Computed values

formula & space group & case & functional & result \\
\hline
FeCoNi6 & P4/mmm & - & r²SCAN & 450 nm reflectance 66 %; 550 nm reflectance 67 %; 633 nm reflectance 69 %; 650 nm reflectance 68 % \\
Pr3Si2S8I & #15 & - & r²SCAN & √⟨u_a²⟩ of Pr at 298 K 0.096 Å; RMS atomic displacement (Pr, b axis, 298 K) 0.095 Å; rms thermal displacement of Pr atoms parallel to c at 298 K 0.099 Å; √⟨u_a²⟩ of Si at 298 K 0.093 Å; RMS atomic displacement (Si, b axis, 298 K) 0.091 Å; rms thermal displacement of Si atoms parallel to c at 298 K 0.083 Å \\
Ni2MoO4 & #227 & - & r²SCAN+U & volume 10.9 A^3/atom \\
BaBiVO5 & #1 & - & r²SCAN+rVV10 & volume 16.0 A^3/atom \\
BaSP2O8 & #12 & - & PBEsol & volume 13.1 A^3/atom \\
Y2SiO4Se & #57 & - & HSE06 & calculated bandgap 3.60 eV \\
ZnCr5Se8 & #12 & (20-1) face & r²SCAN & surface formation energy 0.54 J m-2 \\
Hf2CuB2 & #65 & - & r²SCAN & wavelength at the reflectance minimum 450 nm; dip reflectance 37 % \\